Calculated properties

## Mn2Bi2La4O4Te (I4/mmm, No. 139)
HSE06 results
unit cell volume: 587.6 Å³
number of atoms in the cell: 26